## hexagonal Na2O2 (P-62m)
HSE results
magnetic moment: 0.00 μB/formula unit

## Zr3SiC2 (P63/mmc)
r²SCAN results
total magnetic moment per formula unit: 0.00 μB

## FePt2Pd (P4/mmm)
DFT-LDA results
remark: not the ground state
total spin moment: 4.30 μB per formula unit

## rhombohedral ThHCl (R-3m)
r2SCAN+rVV10 results
total spin moment per formula unit: 0.00 μB